Calculations on Cr_Cu in 2H-CuAlO2 with r2SCAN with HSE06 band edges yield a (+/0) CTL above the VBM of 1.44 eV, a (+/0) CTL below the CBM of 2.05 eV, a (0/-) CTL above the VBM of 3.17 eV and a (0/-) CTL below the CBM of 0.32 eV.